Crystal	Space group	Theory	Remark	Result
Lu3ScHf2C4	C2	r2SCAN	-	cell volume V (Z = 2) 327.8 Å³
Ga<sub>5</sub>P<sub>4</sub>Sb	Cm	PBEsol	-	cell volume V 431.3 Å³; number of atoms in the cell 20
Lu2MgTaO5N	P21	r2SCANh	-	cell volume V (20 atoms) 230.2 Å³
Y2O2(O2)	C2/m	r2SCAN+rVV10	-	cell volume V 152.8 Å³; number of atoms in the cell 12
MgY<sub>2</sub>Zn<sub>4</sub>	C2/m	r2SCAN+D3(BJ)-ATM	-	cell volume V (14 atoms) 274.6 Å³
LiHgPO4	P-42_1m	r2SCAN	-	cell volume V 171.5 Å³; number of atoms in the cell 14; volume per atom 12.25 Å³
LuNiC<sub>2</sub>	Amm2	MACE-MPA-0 (machine-learned potential)	-	cell volume V (8 atoms) 93.89 Å³
α-KNO3	Pnma	r2SCAN	-	cell volume V (Z = 4) 310.6 Å³
MgIr<sub>2</sub>Sn<sub>2</sub>	P-3m1	MACE-MPA-0 (machine-learned potential)	-	cell volume V (5 atoms) 95.72 Å³
GaHfN<sub>2</sub>	R-3m	r2SCAN	-	cell volume V (hexagonal axes, Z = 3) 166.0 Å³
LiBiH<sub>6</sub>	P312	PET-MAD-S 1.6 (machine-learned potential)	-	cell volume V (8 atoms) 86.92 Å³
Pt2Si	I4/mmm	MACE-MPA-0 (machine-learned potential)	doubtful	cell volume V 93.68 Å³; number of formula units Z 2